DFT results

Calculations on In2Cu2Sr in #12 with DFT-r2SCAN yield a number of electrons in occupied 3d states per Cu atom of 9.8, an occupied Cu 3d band center relative to the Fermi level of -3.12 eV, a number of electrons in occupied 5s states per In atom of 1.4, an occupied In 5s band center relative to the Fermi level of -5.46 eV, a number of electrons in occupied 5p states per In atom of 2.6 and an occupied In 5p band center relative to the Fermi level of -2.43 eV.